First-principles data

MnPt2Se6 in C2/m by HSE06 → calculated band gap 0.4 eV
Nb$_4$NiGe in I422, tetragonal by r2SCAN, quasi-harmonic to first order → mean linear thermal expansion at 300 K by r2SCAN 6.8 10⁻⁶/K, mean linear thermal expansion from 300 to 1000 K by r2SCAN 7.2 10⁻⁶/K, mean Grüneisen parameter at 300 K by r2SCAN 1.64, thermal pressure coefficient at 300 K by r2SCAN 3.96 MPa/K
Cu3Sn2Sb in P63/mmc by r2SCAN+rVV10 → volume 19 Å³/atom
FeF$_2$ (001)/Li$_3$Sb (100) by r2SCAN+rVV10 → work of separation 1.67 J/m², shortest distance across 1.85 Å, interface dipole 0.476 eV
Sr$_3$MgO in Pm$\bar{3}$m, cubic by SevenNet-l3i5 (machine-learned potential) → formation energy -1.1 eV/atom
FeTi$_4$Te$_8$ in C2/m, monoclinic by r2SCAN+rVV10 → net magnetic moment 0.0 μB/atom
C10H24Br3HgN in P-1 by r2SCAN+rVV10 → mean electron effective mass 1.30 m_e
ZrTiO$_4$ in P2/c, monoclinic by r2SCAN → mean on site force constant (Zr) 296 N/m, mean on site force constant (Ti) 383 N/m, mean on site force constant (O) 224 N/m